r²SCAN run on Ba3PtAg (space group Cmmm) finished: abs. cross section per particle volume (small sphere in water, 400–700 nm) = 33 μm²/μm³, abs. cross section per particle volume (small sphere in water, 700–1350 nm) = 10 μm²/μm³
HSE06 run on Na2MnInSe4 (space group P2/m) finished: calculated single-spin-channel band gap = 1.65 eV